1. Li2TlAsI6 [R-3]: r2SCAN+SOC unit cell volume (hexagonal axes) 1136 Å³, number of atoms in the cell 30
2. Sc4Sb3S [Cmmm]: HSE06 unit cell volume (Z = 2) 372.8 Å³
3. BaSr2ZrAl2O9 [P-3m1]: MACE-MPA-0 (machine-learned potential) unit cell volume 190.2 Å³, number of atoms in the cell 15
4. Mo3Ag [Immm]: EAM (force field) (remark: doubtful: it relaxed to a cell whose proportions differ from the given one's by over 8%) unit-cell volume 130.5 Å³, number of atoms in the cell 8
5. C10H4F2O2S [Pnma]: r2SCAN+D3(BJ) unit cell volume (Z = 4) 842.8 Å³
6. fcc metallic silver: r²SCAN unit-cell volume 69.25 Å³, number of atoms in the cell 4
7. alpha-titanium [P63/mmc]: LDA volume of the conventional unit cell (2 atoms) 32.34 Å³
8. La4RhAg [C2/c]: r²SCAN unit-cell volume 720.5 Å³, number of atoms in the cell 24, volume per atom 30.02 Å³
9. PdGeAs [F-43m]: PBE cell volume V 231.3 Å³, number of atoms in the cell 12, volume per atom 19.28 Å³
10. Ag3TlGa2Se6 [I-4]: r²SCAN cell volume (Z = 4) 1262 Å³, volume per atom 26.30 Å³
11. Fe2InO4 [C2/m]: r²SCAN volume of the unit cell 165.2 Å³, number of formula units Z 2
12. Ni2AuZn [C2/m]: r²SCAN volume of the conventional unit cell 102.6 Å³, number of formula units Z 2, volume per atom 12.83 Å³
13. Hf3SnO8 [Cmmm]: MACE-MPA-0 (machine-learned potential) unit cell volume (24 atoms) 263.5 Å³
14. Lu4Cu4O4SSe3 [P4mm]: PET-OMAD-S (machine-learned potential) (remark: doubtful: it relaxed to a cell whose proportions differ from the given one's by over 8%) conventional cell volume (16 atoms) 241.2 Å³
15. Ta3W4Cr [P4/mmm]: r²SCAN unit cell volume (8 atoms) 128.4 Å³, volume per atom 16.05 Å³
16. Li10B8C [P-6m2]: r²SCAN volume of the conventional unit cell (Z = 1) 189.8 Å³, volume per atom 9.990 Å³